Crystal; Symmetry; System; Theory; Remark; Result
tetragonal Sc2RuGa8; P4/mmm, #123; -; r2SCAN meta-GGA; -; enthalpy of formation -0.49 eV/atom
monoclinic Y6CN2S2; C2/m, #12; -; HSE06 hybrid DFT; -; computed bandgap energy 0.00 eV
Cu3MnV4O14; P1; -; r2SCAN+U; -; "oxygen 2p occupation number per atom 4.9; occupied O 2p band centre relative to the VBM -3.76 eV"
orthorhombic GaGe; Imm2, #44; -; r2SCAN meta-GGA; -; magnetic moment 0.00 μB per atom
monoclinic K2SmP2S7; C2, #5; -; r2SCAN+rVV10; -; enthalpy of formation -1.21 eV/atom
cubic Cs2UBr6; Fm-3m, #225; (111) face, film thickness 6.4 Å; rMS-RPBEl; -; magnetic moment 0.22 μB per atom
HgZn3O4; Pmn21; at 300 K; r2SCAN meta-GGA; -; "lattice thermal conductivity along the a axis within a single 100 nm grain 3.4 W/m·K; κL along b in a single 100 nm grain 2.5 W/m·K; lattice thermal conductivity κL of an individual 100 nm crystallite along the c axis 3.8 W/m·K"
tetragonal CaPbTi2O6; P4mm, #99; -; HSE06 hybrid DFT; doubtful: it relaxed to a cell whose proportions differ from the given one's by over 8%; enthalpy of formation -2.80 eV/atom
hexagonal Mo4HfSiN2; P-6m2, #187; -; vdW-DF3-opt2; -; electronic density of states near the Fermi level (within about 0.2 eV) 0.781 states/eV per atom
orthorhombic Sb2SeS2; Pnma, #62; p-type conduction; r2SCAN + SOC; The undoped crystal's own electrons and holes change the coefficient by 10 μV/K or more up to 10¹⁸ per cm³ at 600 K and up to 10¹⁹ at 900 K, and the second set's often at heavier doping and lower temperature too. Those values, of which some even have their sign reversed, hang on the gap, and on giving electrons and holes the same relaxation time. r2SCAN usually makes a gap too narrow. HSE06 gives these bands a gap of 0.73 eV; "Seebeck coefficient α for a doping density of 1e+18/cm³ at 300 K 374 μV/K; Seebeck coefficient α for a doping density of 1e+19/cm³ at 300 K 196 μV/K; Seebeck coefficient α for a doping density of 1e+20/cm³ at 300 K 73 μV/K; Seebeck coefficient α for a doping density of 1e+21/cm³ at 300 K 47 μV/K"
rhombohedral NaFePb2O6; R3, #146; -; MACE-MPA-0 (machine-learned potential); -; lowest zone-centre optic mode frequency (negative when imaginary) 94.67 cm⁻¹
Cs2Li2PuO6; R-3m; -; r2SCAN meta-GGA; -; "electron density-of-states effective mass 46 m_e; conduction band effective density of states Nc at 300 K 7.9e+21 cm⁻³; energy offset of the second conduction band from the first 1.07 eV; hole effective mass 6.9 m_e; valence band DOS mass 16 m_e; effective density of states in the valence band at 300 K 1.6e+21 cm⁻³"